Calculated properties

compound, symmetry, system, theory, average DOS within approximately ±0.4 eV of the Fermi level [states/eV per atom]
Bi9La2Sr, "P4/mmm, no. 123", -, vdW-DF2, 0.574
Al8Cu3Ti, "C222, no. 21", under an applied pressure of 3 GPa, GGA-PBEsol, 0.405
Ca2Mg4Pd3Pt, Amm2, -, r2SCAN+SOC, 0.350
HfSc5N5, "C2/m, no. 12", under an applied pressure of 9 GPa, mBEEF, 0.269